| Formula | Space group | Functional | Mean separation ⟨d⟩ between selenium and its 11 closest neighbors [angstrom] | Mean separation ⟨d⟩ between tellurium and its 11 closest neighbors [angstrom] |
|---|---|---|---|---|
| La2Bi2O4TeSe | Pm | DFT-HSE06 | 3.443 | 3.456 |